## Hg4CdSe2S3 [C2]
DFT-LDA results
remark: doubtful: it includes the strain energy of another functional's geometry
enthalpy of mixing ΔH_mix from the I-4 end members CdHg4Se5 and CdHg4S5: 3.092 meV/atom